Calculated properties

Formula, Space group, Functional, Result
ZnTa2O6, Pbcn, HSE, conventional cell volume 409.0 Å³; number of atoms in the cell 36
LuRuO₄, "P2₁/c, No. 14", r²SCAN, conventional cell volume (24 atoms) 278.6 Å³
Ca2N, R-3m, vdW-DF-cx, "conventional cell volume (hexagonal axes, 9 atoms) 207.2 Å³"
MgCdSnO₄, "Imma, No. 74", r²SCAN, conventional cell volume 355.0 Å³; number of atoms in the cell 28; volume per atom 12.68 Å³
ScSeF, C2/m, r2SCAN+D3(BJ), conventional cell volume 213.5 Å³; number of formula units Z 4; volume per atom 17.79 Å³
Lu₅Si₃C, "P6₃/mcm, No. 193", r²SCAN, conventional cell volume 360.7 Å³; number of atoms in the cell 18; volume per atom 20.04 Å³
La₃ScI₄Br₄, "Cm, No. 8", r2SCAN+D3(BJ)-ATM, conventional cell volume (Z = 2) 876.9 Å³
La₄PdPSeS, "P2/m, No. 10", BLYP, conventional cell volume 235.3 Å³; number of atoms in the cell 8
TlAlTe₂, "I4̄2d, No. 122", HSE06+D3, conventional cell volume 527.4 Å³; number of atoms in the cell 16
TaNbSi₄, "P2, No. 3", PET-MAD-S 1.6 (machine-learned potential), conventional cell volume 258.4 Å³; number of formula units Z 3
lithium perrhenate (LiReO₄), "F4̄3m, No. 216", r2SCAN+U, conventional cell volume 601.0 Å³; number of formula units Z 4; volume per atom 25.04 Å³
Ca₂Hg₃Zn₂F₁₀, "P1̄, No. 2", r²SCAN, conventional cell volume (17 atoms) 265.2 Å³; volume per atom 15.60 Å³
In4Ge2TeS, I-4, r2SCAN+rVV10, conventional cell volume 476.9 Å³; number of formula units Z 2
SbAsP, "P3̄m1, No. 164", r²SCAN, conventional cell volume 157.0 Å³; number of formula units Z 2
KLaS2, R-3m, GGA-PBEsol, "conventional cell volume (hexagonal axes, 12 atoms) 338.1 Å³"
BaPd2As2, P4/mmm, SevenNet-0 (machine-learned potential), conventional cell volume (5 atoms) 112.6 Å³